| Compound | Space group | Theory | Remark | Total magnetic moment per atom [μB/atom] |
|---|---|---|---|---|
| Nd2MgIr2 | P4/mbm | DFT-r2SCAN | 4f moments left out | 0.00 |